crystal & space group & theory & result \\
\hline
Hf2Pt2In & #127 & r²SCAN & ρλ product along the least favorable axis 32.2 ×10⁻¹⁶ Ω m² \\
In2SSe2 & P-3m1 & r2SCAN+D3(BJ) & formation enthalpy -0.7 eV/atom \\
In8PAs7 & R3m & GGA-PBEsol & G_Hill 26.97 GPa; Young's modulus (Voigt–Reuss–Hill average) 69.86 GPa; stiffness matrix element C11 98.64 GPa; stiffness matrix element C12 39.14 GPa; stiffness matrix element C13 32.79 GPa; stiffness matrix element C33 105.1 GPa \\
AgNiO(AsO4) & #2 & r2SCAN+U & Ag-site Vzz -8.32 ×10²¹ V/m²; η of the EFG at Ag 0.57; Ni-site Vzz -2.61 ×10²¹ V/m²; η of the EFG at Ni 0.66; Ni quadrupolar coupling magnitude 10.2 MHz; maximum nickel nuclear quadrupole resonance (NQR) frequency 5.47 MHz \\